rhombohedral BiAlTe in R-3m, #166 by optB86b-vdW → unit cell volume (hexagonal axes, 18 atoms) 601.4 Å³